Calculations on CuGe2Hf (space group P4/nmm) with PBEsol + spin-orbit coupling yield a superconducting gap Δ of 0.064 meV, a London penetration depth λL of 50 nm, a superconducting coherence length of 1300 nm, a γ (with electron-phonon mass enhancement) of 5.5 mJ/(K² mol of formula units), a DOS at EF summed over both spin channels of 0.41 per eV per atom and an ωp of 4.7 eV.